MoNbO$_4$ (I4$_1$md, #109) by r2SCAN+U => conventional cell volume (24 atoms) 288.7 Å³
InN$_8$ScY$_6$ (P2/m, #10) by PET-OMAD-S (machine-learned potential) => cell volume V 218.6 Å³, number of formula units Z 1